compound; case; method; net magnetic moment of the simulation cell (spin only) [μB]; largest single-site spin moment (m_max) [μB]
chalcopyrite AgGaS2; Pb_Ga, 1 in 16; r²SCAN; 1; 0.139